DFT results

r²SCAN+rVV10 gives CuGe$_3$SbTe in #156 a conventional cell volume of 152.6 Å³ and a number of formula units Z of 1.

MS2 predicts that Y3Ga in P4/mmm has a conventional cell volume of 111.6 Å³ and a number of formula units Z of 1.

DFT-r2SCAN gives PtP$_2$O$_7$ in #14 a conventional cell volume (Z = 4) of 488.4 Å³ and a volume per atom of 12.21 Å³.

DFT-r2SCAN predicts that TaSi2P4 in P63/mmc has a conventional cell volume of 277.9 Å³ and a number of formula units Z of 2.